First-principles data

Crystal & Space group & Method & Result \\
\hline
CoIr$_{2}$Zn & R3m, no. 160 & r2SCAN & energy above hull 36 meV/atom; cohesive energy 5.20 eV/atom; states at Fermi level 0.64 per eV per atom; unenhanced Sommerfeld coefficient 6.08 mJ/(mol K²); density 15.83 g/cm³; formation energy with spin-orbit coupling -0.089 eV/atom \\
AgNiTc$_{2}$O$_{8}$ & C2/m, no. 12 & r2SCAN+U & energy above hull 58 meV/atom; states at Fermi level 0.35 per eV per atom; unenhanced Sommerfeld coefficient 10.0 mJ/(mol K²); density 4.69 g/cm³ \\
TaNb3S8 & R-3m & r2SCAN+rVV10 & energy above hull 43 meV/atom; cohesive energy 5.62 eV/atom; states at Fermi level 0.58 per eV per atom; unenhanced Sommerfeld coefficient 16.4 mJ/(mol K²); density 4.96 g/cm³; formation energy with spin-orbit coupling -1.177 eV/atom \\
Ir3Sn2Ge2 & C2/m & r2SCAN & energy above hull 110 meV/atom; cohesive energy 5.31 eV/atom; states at Fermi level 0.50 per eV per atom; unenhanced Sommerfeld coefficient 8.26 mJ/(mol K²); density 12.29 g/cm³; formation energy with spin-orbit coupling -0.199 eV/atom \\
Ca$_{2}$YPt$_{4}$Ge$_{3}$ & P-4m2, no. 115 & r2SCAN & energy above hull 109 meV/atom; cohesive energy 5.19 eV/atom; states at Fermi level 0.45 per eV per atom; unenhanced Sommerfeld coefficient 10.5 mJ/(mol K²); density 9.62 g/cm³; formation energy with spin-orbit coupling -0.902 eV/atom \\
Co2NbTe3 & P21/m & r2SCAN+rVV10 & energy above hull 62 meV/atom; cohesive energy 4.33 eV/atom; states at Fermi level 0.27 per eV per atom; unenhanced Sommerfeld coefficient 3.84 mJ/(mol K²); density 7.14 g/cm³; formation energy with spin-orbit coupling -0.280 eV/atom \\
Mg4ZrPt15 & P4/mmm & r2SCAN & energy above hull 5 meV/atom; cohesive energy 5.62 eV/atom; states at Fermi level 0.82 per eV per atom; unenhanced Sommerfeld coefficient 38.6 mJ/(mol K²); density 16.82 g/cm³; formation energy with spin-orbit coupling -0.701 eV/atom \\
RhPtAl & Pnma & r2SCAN & energy above hull 9 meV/atom; cohesive energy 5.74 eV/atom; states at Fermi level 0.53 per eV per atom; unenhanced Sommerfeld coefficient 3.72 mJ/(mol K²); density 12.83 g/cm³; formation energy with spin-orbit coupling -0.822 eV/atom \\
Ce$_{2}$PmHoN$_{4}$ & P2/m, no. 10 & r2SCAN & energy above hull 19 meV/atom; states at Fermi level 0.48 per eV per atom; unenhanced Sommerfeld coefficient 8.96 mJ/(mol K²); density 8.47 g/cm³; net moment without the 4f moments of Pm and Ho 0.00 μB per formula unit \\
KAg$_{2}$SnCl$_{8}$ & P-1, no. 2 & r2SCAN+rVV10 & energy above hull 72 meV/atom; cohesive energy 2.88 eV/atom; states at Fermi level 0.15 per eV per atom; unenhanced Sommerfeld coefficient 4.2 mJ/(mol K²); density 3.55 g/cm³; formation energy with spin-orbit coupling -1.113 eV/atom \\
ordered YMg$_{0.5}$Zn$_{0.5}$ & P4/mmm, no. 123 & r2SCAN & energy above hull 5 meV/atom; cohesive energy 3.10 eV/atom; states at Fermi level 1.00 per eV per atom; unenhanced Sommerfeld coefficient 4.74 mJ/(mol K²); density 4.41 g/cm³ \\
NaNp$_{2}$F$_{8}$ & P-1, no. 2 & r2SCAN & energy above hull 23 meV/atom; cohesive energy 5.43 eV/atom; states at Fermi level 0.73 per eV per atom; unenhanced Sommerfeld coefficient 19.0 mJ/(mol K²); density 6.95 g/cm³; formation energy with spin-orbit coupling -3.878 eV/atom \\
Zr$_{3}$ZnC & Cmmm, no. 65 & r2SCAN & energy above hull 82 meV/atom; cohesive energy 5.74 eV/atom; states at Fermi level 0.54 per eV per atom; unenhanced Sommerfeld coefficient 6.30 mJ/(mol K²); density 6.40 g/cm³ \\
Ca$_{5}$Au$_{2}$Sb & I4/mcm, no. 140 & r2SCAN & energy above hull 27 meV/atom; cohesive energy 3.32 eV/atom; states at Fermi level 0.48 per eV per atom; unenhanced Sommerfeld coefficient 9.12 mJ/(mol K²); density 5.15 g/cm³; formation energy with spin-orbit coupling -0.858 eV/atom \\
Ac$_{5}$NpN$_{6}$ & C2/m, no. 12 & r2SCAN & energy above hull 14 meV/atom; cohesive energy 5.55 eV/atom; states at Fermi level 0.27 per eV per atom; unenhanced Sommerfeld coefficient 7.6 mJ/(mol K²); density 10.25 g/cm³; formation energy with spin-orbit coupling -1.330 eV/atom \\
MnInZrTe$_{3}$ & Cmcm, no. 63 & r2SCAN+rVV10 & energy above hull 58 meV/atom; cohesive energy 3.93 eV/atom; states at Fermi level 0.39 per eV per atom; unenhanced Sommerfeld coefficient 5.52 mJ/(mol K²); density 6.37 g/cm³; formation energy with spin-orbit coupling -0.658 eV/atom \\
Y$_{4}$GeSbTe$_{2}$ & P2/m, no. 10 & r2SCAN+rVV10 & energy above hull 6 meV/atom; cohesive energy 5.15 eV/atom; states at Fermi level 0.25 per eV per atom; unenhanced Sommerfeld coefficient 4.72 mJ/(mol K²); density 5.88 g/cm³; formation energy with spin-orbit coupling -1.491 eV/atom \\
Sc$_{3}$CuZn$_{2}$ & P4/mmm, no. 123 & r2SCAN & energy above hull 2 meV/atom; cohesive energy 3.51 eV/atom; states at Fermi level 0.67 per eV per atom; unenhanced Sommerfeld coefficient 9.48 mJ/(mol K²); density 5.07 g/cm³ \\
Mo$_{2}$Rh$_{5}$Pt$_{5}$ & C2/m, no. 12 & r2SCAN & energy above hull 0.0 meV/atom; cohesive energy 5.82 eV/atom; states at Fermi level 0.74 per eV per atom; unenhanced Sommerfeld coefficient 21.0 mJ/(mol K²); density 15.97 g/cm³; formation energy with spin-orbit coupling -0.244 eV/atom \\
YbZr$_{2}$H$_{7}$ & I4mm, no. 107 & r2SCAN & energy above hull 0.0 meV/atom; cohesive energy 3.61 eV/atom; states at Fermi level 0.10 per eV per atom; unenhanced Sommerfeld coefficient 2.3 mJ/(mol K²); density 6.77 g/cm³; formation energy with spin-orbit coupling -0.639 eV/atom \\
Zr$_{3}$Ni$_{2}$Ge$_{4}$ & C2/m, no. 12 & r2SCAN & energy above hull 78 meV/atom; cohesive energy 5.36 eV/atom; states at Fermi level 0.48 per eV per atom; unenhanced Sommerfeld coefficient 10.26 mJ/(mol K²); density 7.65 g/cm³ \\
Ag2InAl2 & P4/mbm & r2SCAN & energy above hull 111 meV/atom; cohesive energy 3.00 eV/atom; states at Fermi level 0.28 per eV per atom; unenhanced Sommerfeld coefficient 3.30 mJ/(mol K²); density 6.76 g/cm³ \\
Mn$_{5}$SnO$_{8}$ & I-4m2, no. 119 & r2SCAN+U & energy above hull 98 meV/atom; states at Fermi level 0.29 per eV per atom; unenhanced Sommerfeld coefficient 9.7 mJ/(mol K²); density 5.21 g/cm³; formation energy with spin-orbit coupling -1.925 eV/atom \\
Nb$_{8}$Ir & Fmmm, no. 69 & r2SCAN & energy above hull 14 meV/atom; cohesive energy 6.71 eV/atom; states at Fermi level 0.81 per eV per atom; unenhanced Sommerfeld coefficient 17.19 mJ/(mol K²); density 9.91 g/cm³; formation energy with spin-orbit coupling -0.209 eV/atom \\